{"compound": "MgMo2Si2 (magnesium molybdenum silicide)", "space_group": "#127", "system": "(221)-oriented surface", "method": "r²SCAN", "WF [eV]": 4.4}
{"compound": "Mg6Al7 intermetallic", "space_group": "#166", "system": "(10-17)-oriented surface", "method": "r²SCAN", "WF [eV]": 3.8}
{"compound": "UAs", "space_group": "Fm-3m", "system": "(001) surface, 17.1 Å film", "method": "MVS", "WF [eV]": 3.8}
{"compound": "Ba3SrSn2RuO10(010) surface", "space_group": "#65", "method": "r²SCAN", "WF [eV]": 2.5}
{"compound": "YAg4Al2 intermetallic", "space_group": "#139", "system": "(211)-oriented surface", "method": "r²SCAN", "WF [eV]": 4.1}
{"compound": "ThAuSi (thorium gold silicide)", "space_group": "#187", "system": "(0001)-oriented surface, terminated by a half-occupied layer of Th, with AuSi beneath", "method": "r²SCAN", "WF [eV]": 2.6}
{"compound": "Ti2MoSn intermetallic", "space_group": "#123", "system": "(100)-oriented surface, terminated by 2 Ti, with MoSn beneath", "method": "r²SCAN", "WF [eV]": 3.7}
{"compound": "Ni2Pt intermetallic", "space_group": "#71", "system": "(031)-oriented surface", "method": "r²SCAN", "WF [eV]": 4.9}
{"compound": "Heusler Ru2CrSn(111) surface", "system": "terminated by 0.25 Ru (out of Ru), with 0.75 Cr (out of Cr) and Ru beneath", "method": "r²SCAN", "WF [eV]": 3.9}
{"compound": "Fe4Ni3", "space_group": "P-1", "system": "(-211) surface", "method": "r²SCAN", "WF [eV]": 4.9}
{"compound": "In4Se (indium selenide)", "space_group": "#87", "system": "(100)-oriented surface, terminated by a half-occupied layer of Se, with In beneath", "method": "r²SCAN+rVV10", "WF [eV]": 4.3}
{"compound": "LaPtGa2Ge", "space_group": "I4mm", "system": "(001) surface, ending in half a plane of La over Pt", "method": "r²SCAN", "WF [eV]": 2.8}